Simulation summary

ordered AgInSe₁.₅S₀.₅ [#5], Vac_S defect, in the growth regime where the defect forms most readily
functional: r²SCAN+rVV10 with HSE06 band edges
formation energy at the VBM for charge state +2: 1.10 eV
formation energy at the VBM for charge state 0: 1.49 eV
formation energy at the VBM for charge state -1: 2.71 eV
formation energy at the VBM for charge state -2: 4.26 eV

dimagnesium carbide (Mg₂C) [#225], P_C defect, in the growth regime where the defect forms most readily
functional: r²SCAN with HSE06 band edges
formation energy at the VBM for charge state +1: -0.79 eV
formation energy at the VBM for charge state 0: 0.59 eV

Ga3AlSb4 [P-43m], interstitial Sb, in the growth that favours it most
functional: r²SCAN+rVV10 with HSE06 band edges
formation energy at the VBM for charge state +3: 3.16 eV
formation energy at the VBM for charge state +2: 3.34 eV
formation energy at the VBM for charge state +1: 2.95 eV
formation energy at the VBM for charge state 0: 3.35 eV
formation energy at the VBM for charge state -1: 3.99 eV
formation energy at the VBM for charge state -2: 5.34 eV

MgAl₂Se₄ [#166], Seᵢ defect, in the growth regime where the defect forms most readily
functional: r²SCAN+rVV10 with HSE06 band edges
remark: further charges may be stable
formation energy at the VBM for charge state 0: 1.68 eV
formation energy at the VBM for charge state -2: 4.75 eV

CuAlGeS4 [I-4], Ge on Al's site, in the growth that favours it most
functional: r²SCAN with HSE06 band edges
formation energy at the VBM for charge state +1: -0.98 eV
formation energy at the VBM for charge state 0: 1.01 eV
formation energy at the VBM for charge state -1: 3.18 eV

skutterudite Ge₃Ir₂S₃, O_S defect, 18f site at (0.03, 0.19, 0.83), most favorable growth conditions for the defect
functional: r²SCAN with HSE06 band edges
formation energy at the VBM for charge state 0: 1.40 eV
formation energy at the VBM for charge state -1: 2.65 eV
formation energy at the VBM for charge state -2: 4.05 eV

Cu2CdSiS4 [Pmn21], Cu on Si's site, in the growth that favours it most
functional: r²SCAN with HSE06 band edges
formation energy at the VBM for charge state -3: 6.27 eV

wolframite-type ScNbO4 [P2/c], Mg on Sc's site, in the growth that favours it most
functional: r²SCAN with HSE06 band edges
remark: further charges may be stable
formation energy at the VBM for charge state +3: -0.64 eV
formation energy at the VBM for charge state +1: 0.94 eV
formation energy at the VBM for charge state 0: 1.70 eV
formation energy at the VBM for charge state -1: 2.64 eV